Calculated properties

| Formula | Symmetry | Functional | Result |
|---|---|---|---|
| Sc2PdAl6 | P-3m1, No. 164 | PET-MAD-S 1.6 (machine-learned potential) | unit-cell volume (Z = 1) 157.0 Å³ |
| Y3As2Bi | P-3m1 | DFT-PBEsol | volume of the conventional unit cell (Z = 1) 154.5 Å³; volume per atom 25.75 Å³ |
| CeH2P2O6 | P-3m1, No. 164 | r2SCAN+D3(BJ) | cell volume 150.4 Å³; number of atoms in the cell 11 |
| V2Ni | Fmmm, No. 69 | hybrid DFT (HSE06) | unit cell volume 143.8 Å³; number of formula units Z 4 |